Calculated properties

Task: estimate the MACE-MPA-0 (machine-learned potential) result for ordered RuP0.5Sb0.5 (#31).
Answer: unit-cell volume (8 atoms) 126.6 Å³